Computed values

GaInPAs (space group Pmc21, No. 26); PET-MAD-S 1.6+D3(BJ) (machine-learned potential); unit cell volume (8 atoms): 190.5 Å³; volume per atom: 23.81 Å³
Sb2S2Se (space group R3m); vdW-DF; unit-cell volume (hexagonal axes, Z = 3): 428.7 Å³; volume per atom: 28.58 Å³